We ran r2SCAN on Ba2SrTc2N6 [C2/m] and found that its mean atoms-in-molecules (AIM) basin volume for Ba is 26.0 Å³, its mean atoms-in-molecules (AIM) basin volume for Sr is 17.3 Å³, its mean atoms-in-molecules (AIM) basin volume for Tc is 15.0 Å³ and its mean atoms-in-molecules (AIM) basin volume for N is 18.6 Å³.